DFT results

## Na₂LiAs [No. 194]
DFT (r2SCAN) results
energy of formation: -0.65 eV/atom

## β-InSe [P63/mmc], -3% biaxial strain in the (0001) plane
PBE+D3 results
mean electron mass: 0.10 m_e
measured: unstrained InSe (phase not stated): electron mass = 0.143 m_e

## LaY₃O₆ [No. 146], (0001) plane strained biaxially by -0.5%
DFT (PBEsol) results
calculated smallest direct gap: 4.543 eV

## NaZnAs [P4/nmm], on the lattice of NaZnSb
DFT (PBEsol) results
mean distance to the nearest neighbour: 2.857 Å
mean distance from the As site to its 4 nearest neighbours: 2.647 Å

## B2 RuAl [Pm-3m], +4.5% shear strain between [110] and [001]
PET-OMat-S (machine-learned potential) results
lowest optical phonon at the zone centre (negative if imaginary): 274.7 cm⁻¹

## Ge₂Si [No. 141]
optB86b-vdW results
calculated band gap: 0.48 eV

## LaNiI [No. 164]
r²SCAN+rVV10 results
density: 6.12 g/cm³
energy above competing phases: 31 meV/atom
cohesive energy: 4.49 eV/atom

## fluorite CdF2 [Fm-3m], -3% uniaxial strain along [001]
DFT (PBEsol) results
lowest optical phonon at the zone centre (negative if imaginary): 220.3 cm⁻¹

## potassium metasilicate (K₂SiO₃) [No. 63]
r²SCAN+rVV10 results
net moment: 0.00 μB/atom

## A15 Mo3Ge [Pm-3n]
DFT-LDA results
density of states within about 0.2 eV of the Fermi level: 0.511 states/eV per atom

## KCu₃Se₂ [No. 164]
DFT (r2SCAN) results
net moment: 0.00 μB/atom

## rock salt lead monotelluride
hybrid DFT (HSE06) results
calculated smallest direct gap: 0.818 eV
measured: smallest direct gap = 0.32 eV (rocksalt, 300 K, direct)